CaRu2C2 (Fddd, no. 70)
functional: r²SCAN
small-sphere absorption in water over the 400–700 nm range: 12 μm²/μm³
small-sphere absorption in water over the 700–1350 nm range: 4.8 μm²/μm³